Simulation summary

RhBa (Pnma) by r²SCAN → ħω_p 1.78 eV, RMS Fermi velocity 2.90 ×10⁵ m/s, ρ_0λ product 51.7 ×10⁻¹⁶ Ω m², minimum plasma frequency 0.71 eV, maximum plasma frequency 2.84 eV, ρλ product along the best axis 21.8 ×10⁻¹⁶ Ω m²
AlMgNaCl6 (P-31c) by r²SCAN → theoretical band gap 5.81 eV
rhodium(001)/O-terminated PtCoO2(01−11) interface by r2SCAN+rVV10 → ideal work of separation 2.76 J/m², adhesion work (no more than twice the surface energy of the metal) 2.76 J/m², equilibrium contact angle 96 degrees, equilibrium interfacial distance d_0 1.52 angstrom
Hg2NaCsF8 (P-1) by r²SCAN → spacing between the uppermost valence band and the next one of like spin 0.96 eV
Al2ScCNO (R-3m), +3% [11-20] uniaxial strain by SevenNet-l3i5+D3(BJ) (machine-learned potential) → V/N 11.2 A^3/atom
AlTi2O5 (Cmcm), (110) surface by r²SCAN → surface ionization potential (IP) 3.81 eV
AuAsS (Pca21) by HSE06 → theoretical minimum direct band gap 1.18 eV, theoretical band gap including spin-orbit coupling 0.86 eV, theoretical direct band gap with SOC 1.09 eV
Ru2MgBaO8 (P-3) by r²SCAN → in-plane (ab) electron effective mass 9.1 m₀
Zn15Cu2Hf2 (R-3m) by r²SCAN → λ at the reflectance dip 490 nm, R_min at the reflectivity dip 51 %
wurtzite beryllium oxide, start: r²SCAN, carriers: holes by G₀W₀@r2SCAN → G0W0 hole effective mass along the lightest direction 0.82 m₀, G₀W₀ quasiparticle hole mass in the direction of largest mass 2.79 m₀, assured hole DOS mass m_dh from single-shot GW 1.86 m₀, G₀W₀ valence-band complexity factor 1.3, assured hole complexity factor (G0W0) 1.3
Mn4SnO8 (C2/m) by r2SCAN+U and HSE06 → highest longitudinal-optic (LO) polar mode frequency 745 cm⁻¹
SnNi5Sb (P4/mmm) by HSE06 (remark: without LO-TO splitting) → highest Γ-point phonon frequency 261 cm⁻¹
Pt5Al2Si (Pbam) by r²SCAN → volume-normalized absorption cross section of a small nanosphere in water (400–700 nm) 16 μm²/μm³, volume-normalized absorption cross section of a small nanosphere in water (700–1350 nm) 4.9 μm²/μm³
InZnAgSe3 (Cm), Vac_Se, 2a site at (0.5, 0, 0.27) by DD-RSH-CAM (remark: further charges may be stable) → transition level (2+/0) above E_v 0.35 eV, transition level (2+/0) below E_c 0.99 eV
CoAuSn4 (P4/mmm) by r²SCAN → asymmetry parameter η of the Co EFG tensor 0.00, electric field gradient (EFG) V_zz at tin nuclei -11.0 ×10²¹ V/m², asymmetry parameter η of the Sn EFG tensor 0.84
CaLaPd4Si4 (P4/mmm) by r²SCAN → C11 191 GPa, C12 68.2 GPa, C13 96.2 GPa, C33 188 GPa, C44 61.5 GPa, C66 40.8 GPa